Calculated properties

compound, symmetry, case, functional, remark, result
ordered Ge0.5Si0.5TiSb, P-4m2, -, PET-OMat-S (machine-learned potential), -, K0 105 GPa
amorphous Hf64Si22Zr14 oxide, -, -, r2SCAN+rVV10, a learned potential made the glass, specific heat capacity in the harmonic approximation at 100 K 0.134 J/(g K); specific heat capacity in the harmonic approximation at 150 K 0.201 J/(g K); specific heat capacity in the harmonic approximation at 200 K 0.254 J/(g K); specific heat capacity in the harmonic approximation at 250 K 0.295 J/(g K); specific heat capacity in the harmonic approximation at 300 K 0.326 J/(g K); specific heat capacity in the harmonic approximation at 400 K 0.368 J/(g K)
WTe3O12, P-1, -, r2SCAN+rVV10, -, K0 105 GPa
Ni6GaSi, Fm-3m, -, DFT (r2SCAN), -, shear modulus 108 GPa; tensile modulus 279 GPa
Al5Sb3Se3, Pmm2, -, r2SCAN+rVV10 and r2SCAN, -, piezoelectric stress coefficient e33 maximized over crystal orientation 0.17 C m⁻²; maximum longitudinal piezoelectric strain coefficient 2.7 pC/N; maximum shear piezoelectric response d_shear 7.2 pC/N; magnitude of the hydrostatic piezoelectric coefficient dh 0.7 pC/N; largest longitudinal piezoelectric voltage constant 32.6 mV m/N; maximum piezoelectric coupling k² for the thickness mode 0.4 %
SrCuTeF, P4/nmm, under uniaxial strain of +2.4% in the [100] direction, DFT-PBEsol, -, lowest q = 0 optical phonon frequency ν_opt (minus sign if imaginary) -27.50 cm⁻¹
La6Sb3As2P, C2/m, -, r2SCAN+rVV10, -, elastic constant C11 145 GPa; elastic constant C12 23.7 GPa; elastic constant C13 25.8 GPa; elastic constant C22 111 GPa; elastic constant C23 57.9 GPa; elastic constant C33 110 GPa
Fe2RuBr8, C2/m, -, r2SCAN+U+rVV10, -, electron effective mass m* 6.30 m0